Simulation summary

Pb23GeO24 (#38) by HSE06+D3 => total magnetic moment 0.00 μB per formula unit